Formula; Symmetry; System; Functional; Result; experiment
ZrTaV₄; #216; -; r²SCAN; calculated band gap with spin-orbit coupling 0.00 eV; -
SrCa2LaAu4; R-3m; -; r²SCAN; calculated band gap with spin-orbit coupling 0.00 eV; -
Rb₂IrBr₂Cl₄; #139; -; r²SCAN+rVV10; calculated band gap with spin-orbit coupling 0.00 eV; -
Mn₃Pd₂Au₃; #189; -; r²SCAN; calculated band gap with spin-orbit coupling 0.00 eV; -
Yb₅Ir₃; #130; -; r²SCAN; calculated band gap with spin-orbit coupling 0.00 eV; -
Tl₂PuTe₃; #12; -; r²SCAN+rVV10; calculated band gap with spin-orbit coupling 0.00 eV; -
Mg₀.₁₃₃Ge₀.₈₆₇Te; #160; random-alloy phase; HSE; "calculated band gap with spin-orbit coupling 1.00 eV; calculated least direct gap 1.23 eV; calculated gap bowing 0.96 eV"; -
LaInGe; #156; -; HSE; calculated band gap with spin-orbit coupling 0.00 eV; -
Ba₄YCuW₂O₁₂; #123; -; HSE; calculated band gap with spin-orbit coupling 1.37 eV; -
ZnGa₄Bi; #12; -; r²SCAN; calculated band gap with spin-orbit coupling 0.00 eV; -
BaCaSn; #189; -; HSE; calculated band gap with spin-orbit coupling 0.00 eV; -
TaV₄Mo₅; #123; -; r²SCAN; calculated band gap with spin-orbit coupling 0.00 eV; -
Hf₂TiInB; #123; -; r²SCAN; calculated band gap with spin-orbit coupling 0.00 eV; -
Sr₂PdIn₂Sn₄; #139; -; r²SCAN; calculated band gap with spin-orbit coupling 0.00 eV; -
Hf4Ni15Al; P4/mmm; -; r²SCAN; calculated band gap with spin-orbit coupling 0.00 eV; -
Sc₄C₂TeSe; #187; -; HSE; calculated band gap with spin-orbit coupling 0.00 eV; -
Ca₈Au₃As₂; #65; -; r²SCAN; calculated band gap with spin-orbit coupling 0.00 eV; -
NiSnSe; Pca21; -; HSE; calculated band gap with spin-orbit coupling 0.00 eV; -
WAl; Fd-3m; -; r²SCAN; calculated band gap with spin-orbit coupling 0.00 eV; -
Pd6AuBi; P4/mmm; -; r²SCAN; calculated band gap with spin-orbit coupling 0.00 eV; -
Y₂Co₃IrP₄; #115; -; r²SCAN; calculated band gap with spin-orbit coupling 0.00 eV; -
gallium(III) arsenide (GaAs); #216; -; dielectric-dependent hybrid r²SCAN; calculated band gap with spin-orbit coupling 1.38 eV; band gap 1.42 eV (cubic, direct)
MnRh6Ir; P4/mmm; -; r²SCAN; calculated band gap with spin-orbit coupling 0.00 eV; -